Computed values

We ran SevenNet-l3i5 (machine-learned potential) on Ag2CoSnS4 in I-42m (ε_biax = -1.6% in the (100) plane) and found that its volume is 22.8 Å^3/atom. When Sc2Ru5SiB2 in P4/mbm is calculated with r2SCAN meta-GGA, the shear elastic modulus is 114 GPa, the Young's modulus is 295 GPa, the transverse contraction ratio is 0.30, the crystallographic density D_x is 8.39 g/cc, the bulk modulus (K) is 240 GPa and the elastic anisotropy (universal index) is 0.06.